DFT results

[r²SCAN+rVV10] Be3C4MgO12 (C2): cell volume V = 434.4 Å³, number of formula units Z = 2
[r²SCAN+rVV10] BrClK4O (Cmcm): conventional cell volume = 824.3 Å³, number of formula units Z = 4
[PET-OMAD-S (machine-learned potential)] Sr2AlGeAs (P21/m): unit cell volume (10 atoms) = 286.9 Å³
[GGA-PBE] Cr2LiS4Tl (Imma): unit cell volume (Z = 4) = 597.8 Å³